Computed values

compound  symmetry  case  method  remark  result
ZrRh5In4  P4/mmm  (110) surface, 4.6 Å film  HSE  -  vacuum work function 4.37 eV
AgTe2O6  P-31m  -  r²SCAN  -  Ag 4d projected DOS at the Fermi level (states/eV per Ag atom) 0.056; Te 5s projected DOS at the Fermi level (states/eV per Te atom) 0.24; Te 5p projected DOS at the Fermi level (states/eV per Te atom) 0.006; O 2p projected DOS at the Fermi level (states/eV per O atom) 0.13
Hf3NbAl8  R3m  -  r²SCAN  -  small-sphere absorption in water over the 400–700 nm range 11 μm²/μm³; small-sphere absorption in water over the 700–1350 nm range 4.2 μm²/μm³
CsNaNbF6  P-31c  -  r2SCAN shifted to the HSE06 gap  -  theoretical excess of the optical onset over the energy gap 5.54 eV; E_onset (direct absorption, α = 10/μm) 8.32 eV; α at 589 nm (direct transitions only) 0.00 per μm; photovoltaic efficiency limit of a 0.5 μm film from direct optical transitions 0.5 %
La2NiP2  I4/mmm  -1.5% (100) biaxial strain  GGA-PBEsol  -  wavenumber of the lowest-lying optical phonon at the Brillouin zone centre (negative if imaginary) 53.81 cm⁻¹
hexagonal ZrO  P-62m  Zr 3d core level, reference: zirconium, in space group 194  r²SCAN  -  XPS binding energy referenced to E_F 180.29 eV; ΔBE 1.49 eV; core-level shift in the initial-state approximation 1.21 eV; final-state contribution to the CLS 0.28 eV
RbLiPbCl6  P312  -  r2SCAN+rVV10  -  electron DOS effective mass 1.3 m_e; conduction band effective density of states N_c at 300 K 3.7e+19 cm^-3; energy difference between the first and second conduction bands 4.85 eV; hole effective mass m_p* 8.9 m_e; density of states effective mass of holes 25 m_e; N_V (300 K) 3.1e+21 cm^-3
BiGeTe3  R3m  -  r2SCAN+rVV10  -  net magnetic moment μ 0.00 μB per atom
YZn3P3  P63/mmc  -  HSE  -  theoretical E_g^dir 1.97 eV; theoretical fundamental gap including spin–orbit effects 0.77 eV
Ba2Zn2Sn  Cmmm  -  r²SCAN  -  EFG tensor eigenvalue V_zz for Ba 8.01 ×10²¹ V/m²; Ba quadrupolar asymmetry parameter η_Q 0.29; magnitude of e²qQ/h at the Ba site 45.7 MHz; highest-frequency Ba NQR line 23.2 MHz; EFG tensor eigenvalue V_zz for Zn 5.74 ×10²¹ V/m²; Zn quadrupolar asymmetry parameter η_Q 0.64
Sr3MoO6  P21/c  holes  HSE06 with spin–orbit coupling  The holes are so heavy that they may hop rather than move in bands, which the calculation assumes  Seebeck coefficient S at T = 900 K and doping concentration 1e+18 cm⁻³ 841 μV/K; Seebeck coefficient S at T = 900 K and doping concentration 1e+19 cm⁻³ 643 μV/K; Seebeck coefficient S at T = 900 K and doping concentration 1e+20 cm⁻³ 444 μV/K; Seebeck coefficient S at T = 900 K and doping concentration 1e+21 cm⁻³ 245 μV/K
Dy4Sb3  I-43d  -  r2SCAN+rVV10  -  EFG tensor eigenvalue V_zz for Sb 8.15 ×10²¹ V/m²; Sb quadrupolar asymmetry parameter η_Q 0.00; magnitude of e²qQ/h at the Sb site 107 MHz; highest-frequency Sb NQR line 32.1 MHz
K2U(BO3)2  R-3m  -  r2SCAN+U  -  electron DOS effective mass 1.5 m_e; conduction band effective density of states N_c at 300 K 4.4e+19 cm^-3; energy of the next same-spin conduction band above the lowest conduction band 0.47 eV; energy separation to the opposite-spin conduction band minimum 0.87 eV; hole effective mass m_p* 9.6 m_e; density of states effective mass of holes 5.7 m_e
Ti6NSe2  C2/m  -  r²SCAN  -  modulus of rigidity 76.5 GPa; Young modulus 197 GPa; Poisson ratio (ν) 0.29; density 5.80 g/cm3; inverse volume compressibility 151 GPa; A^U 0.66
SnCdSe2  P4/mmm  on the lattice of SnGeSe2  DFT-LDA  -  density of states within about 0.2 eV of the Fermi energy 0.207 states/eV per atom; ⟨v_F⟩ 7.230 10⁵ m/s
Sr2CuAuO4  P4/mmm  -  mBEEF  doubtful: the cell isn't fully relaxed  E_f -1.81 eV/atom
GaGeP  P3m1  -  r²SCAN  -  E_f -0.31 eV/atom
CoSbS3  Pnma  -  r²SCAN  -  mean atomic volume 18.9 A^3/atom
BaTeS2  Imm2  -  HSE06 with spin–orbit coupling  -  undoped conductivity σ divided by scattering time τ at 900 K 0.00022 ×10¹⁸ per Ω m s
SrAgSF  P4/nmm  -  r²SCAN  -  mean atomic volume 18.8 A^3/atom
Hf5Ge4  Pnma  at 600 K  r²SCAN  -  frequency at 50% cumulative lattice thermal conductivity for 100 nm grains 49 cm⁻¹; frequency at 90% cumulative lattice thermal conductivity for 100 nm grains 105 cm⁻¹
C4S6  P2_1/c  (10-2) surface plane  r2SCAN+rVV10  -  surface formation energy 0.16 J/m²
CsRbZn2P2  P-3m1  -  r²SCAN  -  E_f -0.54 eV/atom
Cu15TaNb4S20  R3m  -  r²SCAN  -  mean atomic volume 20.6 A^3/atom
KNa2YCl6  R3  Te at the Cl position (site 1 of 2), substitution level 1/18  HSE  -  ΔE_sub 3.30 eV
Hg2Li2SrP2  R-3m  -  MACE-MPA-0 (machine-learned potential)  -  mean atomic volume 21.5 A^3/atom
TaFeB3  Cmcm  -  r²SCAN  -  ρλ figure of merit along the worst transport axis 23.0 ×10⁻¹⁶ Ω m²
MgAg12In3  P4/mmm  -  r²SCAN  -  E_f -0.06 eV/atom
ZnTa2O6  P42/mnm  +1.5% biaxial strain in the (100) plane  GGA-PBEsol  -  lowest photon energy hν with α ≥ 10 μm⁻¹ 3.422 eV; reflectance (589 nm) 19.68 %; n(589 nm) 2.595; Im(ñ) at 589 nm 0.000; n(193 nm) 1.597
FeRh5Ga2  I4/mmm  -  r²SCAN  -  nearest-neighbour Rh–Ga distance 2.56 angstrom; nearest-neighbour Fe–Rh distance 2.68 angstrom; d_NN(Rh–Rh) 2.68 angstrom
Zr3Co2Ga4  C2/m  -  r²SCAN  -  DOS(E_F) 0.44 per eV per atom
LaY2Sb3  P-3m1  -  HSE  -  theoretical band gap 0.00 eV